First-principles data

| Formula | Space group | Theory | Total magnetic moment per formula unit [μB] |
|---|---|---|---|
| RbTaReO6 | Imma | r2SCAN+rVV10 | 1.00 |